Simulation summary

BaAcMnO₄ (I4mm, tetragonal) by r2SCAN+U -> interband ε2 (0.5 eV) 4.8, interband ε2 (0.75 eV) 3.9, interband ε2 (1 eV) 3.2, interband ε2 (1.25 eV) 3.4, interband ε2 (1.5 eV) 2.0, interband ε2 (2 eV) 1.6
MgY₄Zn₂Al (R3̄m, rhombohedral), (101̄0) facet, 5.9 Å film by HSE -> work function 3.3 eV